SnSi3O8 [Pmm2] by r²SCAN => unit cell volume 212.5 Å³, number of formula units Z 2, volume per atom 8.852 Å³